Simulation summary

With HSE06+SOC, we obtain for BaAgAuSe2 (Cmme) a thermoelectric power of the undoped crystal at 900 K of -43 μV/K.
With r²SCAN, we obtain for a (013)-oriented TaNbCu2Al2 surface (Amm2) a surface energy per unit area of 2.3 J m⁻².
With HSE06, we obtain for a Fe atom occupying a Cd lattice site (Fe_Cd) in HgCd2S3 (Cmc21) a (+/0) defect level above the top of the valence band of 0.66 eV and a (+/0) defect level below the bottom of the conduction band of 0.95 eV.
Calculations on Ti4AgGa5 (P4/mmm) with r²SCAN yield a 400–700 nm absorption cross section per volume of a sphere in water in the small-particle limit of 13 μm²/μm³ and a 700–1350 nm absorption cross section per volume of a sphere in water in the small-particle limit of 5.3 μm²/μm³.
With r²SCAN+U+rVV10 shifted to the HSE06 gap, we obtain for TlMo2O2Cl7 (P-1) a n(0) of 2.09, an electronic part of the relative permittivity (εel) of 4.38, a refractive index at a wavelength of 589 nm of 2.19, a Δn(λ → ∞) of 0.025, a birefringence at 589 nm of 0.034 and a direct optical absorption onset E_onset at 1 μm⁻¹ of 2.90 eV.
Calculations on BaGeO2S (Cmcm) with r²SCAN yield an electron effective mass along the c axis of 0.32 m0, a me* along b of 0.48 m0 and an electron effective mass along [100] of 1.0 m0.
With HSE06, we obtain for AgInS2(110) deposited on InGaAs2(112) [zincblende (110)], fit 2 (remark: not checked against measurements) a ΔEv (AgInS2 relative to InGaAs2) of -0.92 eV and a ΔEc (AgInS2 relative to InGaAs2) of -0.05 eV.
Calculations on GeSi11 (Fmm2) with r²SCAN yield a unit cell dimension a of 9.425 Å, a b-axis length of 11.57 Å and a cell length c of 28.37 Å.